Simulation summary

We ran r²SCAN+rVV10 on Ru2WO7 [P21] and found that its ΔHf is -1.6 eV/atom. When Sr5Nb5O17 [Immm] is calculated with PBEsol, the ΔHf is -3.0 eV/atom. We ran r2SCAN on Nb2Mn4Si5 [Ibam] and found that its ΔHf is -0.5 eV/atom. When Ba4BiAsI2 [P2/m] is calculated with r²SCAN+rVV10, the ΔHf is -1.7 eV/atom. We ran rVV10 on HfNI [P4/nmm] and found that its ΔHf is -1.5 eV/atom. We ran r²SCAN+rVV10 on Cs2NaRhI6 [Fm-3m] and found that its ΔHf is -1.1 eV/atom. We ran r²SCAN+rVV10 on Rb2KBi2 [C2/c] and found that its ΔHf is -0.5 eV/atom. We ran r²SCAN+rVV10 on CsCdPbAs2 [C2/m] and found that its ΔHf is -0.4 eV/atom. We ran RPA@r²SCAN on TaC [F-43m] and found that its ΔHf is -0.1 eV/atom. In experiments on TaC (NaCl type, Fm-3m), the formation enthalpy is -34.2 kcal/mol (298 K). We ran r2SCAN on CrFe2Rh [I4/mmm] (remark: doubtful) and found that its ΔHf is 0.0 eV/atom. When Co3Ni2AgSb6 [R-3] is calculated with PBEsol, the ΔHf is -0.2 eV/atom. When Y3InSe6 [Cmc21] is calculated with r²SCAN+rVV10, the ΔHf is -1.8 eV/atom.